r2SCAN + spin-orbit coupling predicts that SrCa5S6 (C2/m) has a band gap Eg including spin-orbit coupling (r2SCAN) of 2.79 eV.

r2SCAN + spin-orbit coupling predicts that monoclinic Cl8Cs2Th (C2/m) has a band gap Eg including spin-orbit coupling (r2SCAN) of 3.25 eV.

r2SCAN + spin-orbit coupling predicts that monoclinic C10H12S3 (C2/m) has a band gap Eg including spin-orbit coupling (r2SCAN) of 2.18 eV.